DFT results

| crystal | space group | functional | remark | result |
|---|---|---|---|---|
| hexagonal Hf₄AsN₄Te | P-6m2 | r²SCAN | - | cell volume V (40 atoms) 628.8 Å³ |
| fluorite-type PtSn₂ | - | GGA-PBE | - | cell volume V (Z = 4) 281.5 Å³; volume per atom 23.46 Å³ |
| Rb3Na2SiP3 | Cmce | LAK | - | cell volume V (72 atoms) 1962 Å³ |
| CaCu3Ru4O12 | Im-3 | r²SCAN | - | cell volume V (40 atoms) 407.2 Å³ |
| tetragonal Pd₃In₂Bi₄ | P4/mmm | r²SCAN | - | cell volume V 215.7 Å³; number of atoms in the cell 9 |
| monoclinic GaAl₂PSb₂ | Cm | GGA-PBEsol | - | cell volume V 308.7 Å³; number of atoms in the cell 12 |
| orthorhombic Mg₅MnPt₆ | Immm | SevenNet-0 (machine-learned potential) | not the ground state | cell volume V (Z = 2) 376.5 Å³; volume per atom 15.69 Å³ |
| cubic YbMgNi₄ | F-43m | r2SCAN+rVV10 | - | cell volume V (Z = 4) 325.7 Å³ |